First-principles data

When the (1 1 0) facet of Mn3Os4Si (space group No. 229) (slab: large) is calculated with r2SCAN, the adsorption energy of N by r2SCAN is -1.28 eV, the adsorption energy of O by r2SCAN is -0.89 eV and the adsorption energy of N less that of O by r2SCAN is -0.39 eV.